Computed values

crystal & space group & theory & G [GPa] & Young's modulus [GPa] & Poisson's coefficient ν & crystallographic density D_x [g/cm3] & K [GPa] & elastic anisotropy (universal index) \\
\hline
ZnIrF₆ & P3̄1c, trigonal & DFT-r2SCAN & 15.0 & 40.9 & 0.36 & 6.29 & 47.1 & 2.3 \\